DFT results

TiV3 (Cmcm) by DFT (PBEsol) → volume of the conventional unit cell (16 atoms) 221.2 Å³
LuBiBr6 (No. 146) by DFT (PBE) → volume of the unit cell (hexagonal axes, 24 atoms) 997.0 Å³
KBi (No. 123) by r²SCAN+rVV10 → unit-cell volume 66.18 Å³, number of atoms in the cell 2
Th2O2SeS (No. 99) by r2SCAN meta-GGA → unit-cell volume (Z = 1) 111.4 Å³, volume per atom 18.57 Å³